Task: estimate the r2SCAN+rVV10 result for La₆As₂P₃Se (space group C2/m).
Answer: shortest La–P bond length 2.99 Å, shortest La–As bond length 3.05 Å and shortest La–Se bond length 3.11 Å